compound, space group, case, measured, method, result
rock salt TiN, "Fm-3m, no. 225", +3% biaxial strain in the (110) plane, -, PET-OMAD-S (machine-learned potential), lowest zone-center optical phonon frequency (negative if imaginary) 444.9 cm-1
cubic ordered Mg0.75Hg0.25Se, "P-43m, no. 215", -, -, PET-OMat-S+D3(BJ) (machine-learned potential), "lowest zone-center optical phonon frequency (negative if imaginary) 33.10 cm-1; κ_l,avg (300 K) 2.318 W/m-K; orientation-averaged phonon thermal conductivity at 300 K for isotopically pure material 2.368 W/m-K"
tetragonal TiSiN, "I41md, no. 109", -, -, PET-OMat-S (machine-learned potential), lowest zone-center optical phonon frequency (negative if imaginary) -250.9 cm-1
2H-ZnS, -, -, "ZnS (phase not stated): thermal conductivity 0.26 W/(cm K), or 26 W/(m K) (300 K), thermal conductivity 27.2 W/(m K) (293 K); ZnS (wurtzite, P63mc): thermal conductivity 27 W/(m K) (in the basal plane)", GGA-PBEsol, "lowest zone-center optical phonon frequency (negative if imaginary) 68.74 cm-1; κ_l,avg (300 K) 42.08 W/m-K; in-plane (⊥ c) lattice thermal conductivity at 300 K 41.87 W/m-K; lattice thermal conductivity in the c direction at 300 K 42.50 W/m-K; orientation-averaged phonon thermal conductivity at 300 K for isotopically pure material 48.07 W/m-K"
rock salt NaCl, -, +1.5% biaxial strain in the (001) plane, -, r²SCAN, lowest zone-center optical phonon frequency (negative if imaginary) 160.7 cm-1
hexagonal NbMo3N4, "P-6m2, no. 187", -, -, MACE-MPA-0 (machine-learned potential), lowest zone-center optical phonon frequency (negative if imaginary) 96.05 cm-1
tetragonal HfZrCN, "P4/mmm, no. 123", -, -, GGA-PBE, lowest zone-center optical phonon frequency (negative if imaginary) 181.8 cm-1
gamma-TiAl, "P4/mmm, no. 123", at 8 GPa, -, EAM (force field), lowest zone-center optical phonon frequency (negative if imaginary) 308.3 cm-1